First-principles data

DFT-HSE06 gives Ba6MgAu (I4/mmm, No. 139) a volume of the unit cell of 825.5 Å³, a number of formula units Z of 2 and a volume per atom of 51.60 Å³.
r²SCAN+rVV10 predicts that In24CrSi11S36 (P1, No. 1) has a volume of the unit cell of 1791 Å³ and a number of atoms in the cell of 72.
r²SCAN+rVV10 gives Hf5Sn7O24 (Pmmm) a volume of the unit cell of 440.3 Å³, a number of atoms in the cell of 36 and a volume per atom of 12.23 Å³.
DFT-r2SCAN predicts that delta-tungsten mononitride (P-6m2, No. 187) has a volume of the unit cell of 20.36 Å³ and a number of formula units Z of 1.
DFT-r2SCAN predicts that Sr2Mg3H10 (C2/m) has a volume of the unit cell (Z = 4) of 687.0 Å³.
PET-MAD-S 1.6 (machine-learned potential) gives MoCu5 (P6322) a volume of the unit cell of 147.7 Å³ and a number of atoms in the cell of 12.
MACE-MPA-0 (machine-learned potential) predicts that Nb3Ru2Al7 (Fmmm, No. 69) has a volume of the unit cell (48 atoms) of 756.1 Å³.
BEEF-vdW gives V4InZnC2 (P-6m2, No. 187) a volume of the unit cell of 102.8 Å³ and a number of formula units Z of 1.
r²SCAN+rVV10 gives Rb2TlAsI6 (R-3, No. 148) a volume of the unit cell (hexagonal axes, 30 atoms) of 1291 Å³.
DFT-r2SCAN gives LaRh6GaGe3 (P-6m2, No. 187) a volume of the unit cell of 173.4 Å³, a number of atoms in the cell of 11 and a volume per atom of 15.76 Å³.
vdW-DF-cx predicts that RbKH2I4 (I422, No. 97) has a volume of the unit cell of 565.8 Å³ and a number of atoms in the cell of 16.
DFT-PBE gives PdFe (Pm-3m, No. 221) (remark: not the ground state) a volume of the unit cell (2 atoms) of 28.39 Å³ and a volume per atom of 14.19 Å³.
SevenNet-l3i5 (machine-learned potential) predicts that MoO2 (molybdenum(IV) oxide) (Pa-3, No. 205) has a volume of the unit cell of 134.8 Å³ and a number of atoms in the cell of 12.
r²SCAN+rVV10 gives RuAsTe (P2_1/c, No. 14) a volume of the unit cell of 236.8 Å³ and a number of formula units Z of 4.
SevenNet-0+D3(BJ) (machine-learned potential) predicts that K3RbNa4Te4 (P-43m, No. 215) has a volume of the unit cell of 465.2 Å³, a number of formula units Z of 1 and a volume per atom of 38.77 Å³.
DFT-PBEsol predicts that Co2CdSi (Cmmm, No. 65) (remark: doubtful: it relaxed to a cell whose proportions differ from the given one's by over 8%) has a volume of the unit cell of 97.75 Å³ and a number of atoms in the cell of 8.
r²SCAN+rVV10 gives K4HfTe3Cl2 (P2_1/m, No. 11) a volume of the unit cell (20 atoms) of 654.2 Å³ and a volume per atom of 32.71 Å³.
vdW-DF-cx gives SrAg2 (Fd-3m) a volume of the unit cell of 559.4 Å³, a number of atoms in the cell of 24 and a volume per atom of 23.31 Å³.
DFT-PBE gives Li2SO4·H2O (P2_1, No. 4) a volume of the unit cell of 216.4 Å³, a number of atoms in the cell of 20 and a volume per atom of 10.82 Å³.
DFT-PBE gives BaCdMgTeO6 (F-43m) a volume of the unit cell (40 atoms) of 521.2 Å³ and a volume per atom of 13.03 Å³.
PET-OMat-S (machine-learned potential) gives MgZnF4 (P-421m) a volume of the unit cell of 141.6 Å³ and a number of formula units Z of 2.
DFT-PBEsol gives MnP-type nickel monosilicide (Pnma, No. 62) a volume of the unit cell of 94.40 Å³ and a number of atoms in the cell of 8.
DFT-r2SCAN predicts that AgCrNpO6 (P-31c, No. 163) has a volume of the unit cell of 224.8 Å³, a number of atoms in the cell of 18 and a volume per atom of 12.49 Å³.
PET-OMat-S (machine-learned potential) gives Ca4Pd4ZnHg (C2/m, No. 12) a volume of the unit cell of 451.3 Å³ and a number of formula units Z of 2.